Calculated properties

At the r2SCAN+rVV10 level, CuZn2AlTe4 (space group I-42m) shows a shear modulus μ of 26.2 GPa, an E-modulus of 67.8 GPa, a lateral contraction ratio ν of 0.30, a ρ of 5.51 g/cm3, a bulk modulus B of 55.3 GPa and a universal anisotropy index A^U of 0.71.
At the r2SCAN level, CuMnBaAs₂ (space group No. 119) shows a shear modulus μ of 30.3 GPa, an E-modulus of 77.4 GPa, a lateral contraction ratio ν of 0.28, a ρ of 6.09 g/cm3, a bulk modulus B of 57.3 GPa and a universal anisotropy index A^U of 0.56.
At the r2SCAN level, TaSrF₇ (space group No. 11) shows a shear modulus μ of 31.2 GPa, an E-modulus of 79.7 GPa, a lateral contraction ratio ν of 0.27, a ρ of 5.66 g/cm3, a bulk modulus B of 58.5 GPa and a universal anisotropy index A^U of 0.31.
In the lab, VC (Fm-3m) shows a shear modulus of 157 GPa (298 K), a Young's modulus of 434 GPa (ceramic, 298 K, self-bonded sintered compact), a Poisson's ratio of 0.22 (cubic) and a density of 5.8 g/cm³. At the r2SCAN level, rock-salt vanadium(IV) carbide (space group No. 225) shows a shear modulus μ of 229 GPa, an E-modulus of 555 GPa, a lateral contraction ratio ν of 0.21, a ρ of 5.87 g/cm3, a bulk modulus B of 323 GPa and a universal anisotropy index A^U of 0.05.
At the r2SCAN+rVV10 level, BaAs₂P (space group No. 12) shows a shear modulus μ of 25 GPa and an E-modulus of 62 GPa.
At the r2SCAN level, BaAs₂O₆ (space group No. 162) shows a shear modulus μ of 59 GPa and an E-modulus of 151 GPa.
According to r2SCAN+rVV10, Y₂CaTe₄ (space group No. 166) has a shear modulus μ of 17 GPa and an E-modulus of 43 GPa.
According to r2SCAN, In₂PtPdTi₂ (space group No. 187) has a shear modulus μ of 44.5 GPa, an E-modulus of 121 GPa, a lateral contraction ratio ν of 0.36, a ρ of 9.96 g/cm3, a bulk modulus B of 137 GPa and a universal anisotropy index A^U of 0.69.
At the r2SCAN level, Na2MgSi5O12 (space group P2/c) shows a shear modulus μ of 81.3 GPa, an E-modulus of 202 GPa, a lateral contraction ratio ν of 0.24, a ρ of 3.29 g/cm3, a bulk modulus B of 128 GPa and a universal anisotropy index A^U of 0.27.
At the r2SCAN level, PdCo₈ (space group No. 139) shows a shear modulus μ of 96.4 GPa, an E-modulus of 249 GPa, a lateral contraction ratio ν of 0.29, a ρ of 9.38 g/cm3, a bulk modulus B of 199 GPa and a universal anisotropy index A^U of 1.2.
According to r2SCAN, Ga₅Ru₆Fe (space group No. 65) has a shear modulus μ of 109 GPa, an E-modulus of 281 GPa, a lateral contraction ratio ν of 0.29, a ρ of 10.5 g/cm3, a bulk modulus B of 228 GPa and a universal anisotropy index A^U of 0.28.
According to r2SCAN, Sn₄Mg (space group No. 139) has a shear modulus μ of 20.1 GPa, an E-modulus of 52.4 GPa, a lateral contraction ratio ν of 0.30, a ρ of 5.66 g/cm3, a bulk modulus B of 44.6 GPa and a universal anisotropy index A^U of 0.94.
According to r2SCAN, CuWTi (space group No. 129) has a shear modulus μ of 90.1 GPa, an E-modulus of 234 GPa, a lateral contraction ratio ν of 0.30, a ρ of 11.2 g/cm3, a bulk modulus B of 194 GPa and a universal anisotropy index A^U of 0.05.
According to r2SCAN, CrCo5Al6 (space group Cmmm) has a shear modulus μ of 119 GPa, an E-modulus of 285 GPa, a lateral contraction ratio ν of 0.20, a ρ of 5.94 g/cm3, a bulk modulus B of 159 GPa and a universal anisotropy index A^U of 0.44.
At the r2SCAN level, RhRuYSi₂ (space group No. 119) shows a shear modulus μ of 100 GPa, an E-modulus of 250 GPa, a lateral contraction ratio ν of 0.25, a ρ of 7.07 g/cm3, a bulk modulus B of 164 GPa and a universal anisotropy index A^U of 0.15.
According to r2SCAN, Sn₂ZnY₆ (space group No. 189) has a shear modulus μ of 37.0 GPa, an E-modulus of 92.0 GPa, a lateral contraction ratio ν of 0.24, a ρ of 5.44 g/cm3, a bulk modulus B of 59.0 GPa and a universal anisotropy index A^U of 0.42.